First-principles data

At the r2SCAN+rVV10 level, RbF(100)/RbPrSe₂(101̄4), fit 2 shows an interfacial work of separation of 0.399 J m-2, a shortest nearest-neighbor distance across the interface of 2.37 Å and an interfacial dipole of -2.41 eV.
At the DFT-r2SCAN level, the sodium zirconium selenide Na₂ZrSe₃ [C2/m] shows a C46 of 5.6 GPa.
At the r2SCAN+rVV10 level, the W-terminated WC(0001)–Sc(0001) interface (remark: this method failed its lab check) shows an interfacial work of separation of 3.85 J m-2, a metal–substrate work of adhesion W_a (not exceeding 2σ_metal) of 3.00 J m-2 and a θ_c of 0 deg.
According to DFT-r2SCAN, MgSn(SO4)2 [C2/m] (remark: has imaginary modes) has an electronic dielectric constant of 2.99, a RI of 1.73, an optical anisotropy Δn of 0.041, a reflectivity below the band gap of 0.072, an electronic polarisability of 14.9 Å³ per formula unit and a highest polar LO phonon frequency of 1289 cm^-1.
At the r2SCAN+rVV10 level, the MgSiN₂(100)–Tl(0001) interface (remark: this method failed its lab check) shows an interfacial work of separation of 0.86 J m-2, a metal–substrate work of adhesion W_a (not exceeding 2σ_metal) of 0.86 J m-2 and a θ_c of 33 deg.
According to GFN1-xTB (tight binding), AlB₅P₅As [Pm] (-1% uniaxial deformation along [010]) has a ΔE vs. the undeformed cell of 1.083 meV per atom and a uniaxial normal stress (compression negative) of -2.500 GPa.
According to DFT-r2SCAN, the Sc-Ag-Ga compound Sc₃AgGa₂ [P3̄m1] has a N_3d(E_F) of Sc in states/(eV·Sc atom) of 0.93, a N_4d(E_F) of Ag in states/(eV·Ag atom) of 0.10, a N_4s(E_F) of Ga in states/(eV·Ga atom) of 0.024 and a N_4p(E_F) of Ga in states/(eV·Ga atom) of 0.24.
At the DFT-r2SCAN level, Zr2Fe3Sn [P63/mmc] shows a ħω_p of 2.70 eV, a √⟨v_F²⟩ of 3.05 ×10⁵ m/s, a ρ_0 × λ of 22.4 ×10⁻¹⁶ Ω m², a minimum plasma energy ħω_p of 2.48 eV, a maximum plasma frequency of 3.08 eV and a ρλ product along the best axis of 20.3 ×10⁻¹⁶ Ω m².
According to DFT-HSE06, Pb₄STe₃ [P4/mmm] has a computed band-gap energy of 0.59 eV.
According to DFT-r2SCAN, the Mg-Zn compound Mg₆Zn₅ [C2/m] has a width of the energy range where the principal components of Re ε differ in sign of 0.00 eV and an interband ε_2 averaged over 800–2500 nm of 71.
At the DFT-r2SCAN level, the zinc indium tin phosphide ZnIn₂SnP₄ [I4̄2m] shows a root-mean-square displacement of Zn along one axis at 0 K of 0.048 Å, a root-mean-square displacement of In along one axis at 0 K of 0.040 Å, a root-mean-square displacement of Sn along one axis at 0 K of 0.038 Å and a root-mean-square displacement of P along one axis at 0 K of 0.049 Å.
At the DFT-r2SCAN level, the barium palladium platinum silicide Ba₂Pd₆PtSi [C2/m] shows an absorption cross section per unit volume of a small sphere in water from 400 to 700 nm of 17 μm²/μm³ and an absorption cross section per unit volume of a small sphere in water from 700 to 1350 nm of 5.2 μm²/μm³.
According to r2SCAN+U, the manganese chromium tin oxide Mn₃Cr₃Sn₂O₁₆ [Cm] has a computed band-gap energy of 0.51 eV.
At the DFT-r2SCAN level, the Ti-Nb-Pt compound Ti₃Nb₃Pt₂ [R32] shows a ħω_p of 3.48 eV, a √⟨v_F²⟩ of 3.80 ×10⁵ m/s, a ρ_0 × λ of 16.3 ×10⁻¹⁶ Ω m², a minimum plasma energy ħω_p of 3.48 eV, a maximum plasma frequency of 3.49 eV and a ρλ product along the best axis of 16.2 ×10⁻¹⁶ Ω m².
According to r2SCAN shifted to the HSE06 gap, the strontium chromium nitride Sr₃CrN₄ [Pnma] has a n(0) of 2.46, an electronic dielectric constant of 6.07, an optical constant n at 589 nm of 2.65, a long-wavelength birefringence of 0.052, a refractive-index anisotropy at 589 nm of 0.071 and a direct optical absorption onset E_onset at 1 μm⁻¹ of 2.91 eV.
According to DFT-r2SCAN, the magnesium titanium tungsten oxide MgTiWO₆ [P3̄1c] has a number of electrons in occupied 3d states per Ti atom of 1.9, a DOS-weighted average of E − E_VBM over occupied Ti 3d states of -3.16 eV, a number of electrons in occupied 5d states per W atom of 3.0, a DOS-weighted average of E − E_VBM over occupied W 5d states of -4.32 eV, a number of electrons in occupied 2p states per O atom of 4.9 and a DOS-weighted average of E − E_VBM over occupied O 2p states of -2.34 eV.